Calculated properties

compound; space group; case; theory; result
Mg2 Pb3 S5; R3̄m, #166; +1% uniaxial strain along [1-100]; PBEsol; "energy relative to the unstrained cell 0.479 meV/atom; uniaxial stress, positive in tension 0.686 GPa"
Au1 Ca2 Cl1 O2; R3̄m, #166; +2% biaxial strain in the (0001) plane; MS0; "energy relative to the unstrained cell 5.550 meV/atom; mean in-plane stress, positive in tension 2.378 GPa"